| Compound | Symmetry | Theory | Sommerfeld parameter γ [mJ/(mol K²)] |
|---|---|---|---|
| W5MoN6 | #156 | PBEsol+DMFT | 19.98 |